Calculated properties

* KPmO2 in R-3m: DFT (r2SCAN) electron band mass 0.70 mₑ
* Ca3Si2O7 in Ima2: DFT (r2SCAN) electron band mass 0.53 mₑ
* NdSb5O12 in R-3m: DFT (r2SCAN) electron band mass 1.40 mₑ
* Sr2BaCaMg2P2As2 in Cm: AK13 electron band mass 0.51 mₑ
* Sr4BiSbBr2 in P2/m: r2SCAN+rVV10 electron band mass 0.30 mₑ
* CaPdCl4 in I4/mcm: AM05 electron band mass 0.66 mₑ
* Pb2Hg6Se4Te3S in Fmm2, on the lattice of Pb2Cd6Se4Te3S: DFT (r2SCAN) electron band mass 0.22 mₑ
* CaAgCl3 in C2/m: r2SCAN+rVV10 electron band mass 0.61 mₑ